Computed values

Task: estimate the hybrid DFT (HSE06) result for ordered Ba0.5Ca0.5TiO3 (space group P4/mmm).
Answer: min[E_CB2(k) − E_CB1(k)] for k near the CBM (HSE06, up to 5 eV) 0.00 eV

Q: What does hybrid DFT (HSE06) give for TeO3 (space group P-31c)?
A: The min[E_CB2(k) − E_CB1(k)] for k near the CBM (HSE06, up to 5 eV) is 2.63 eV.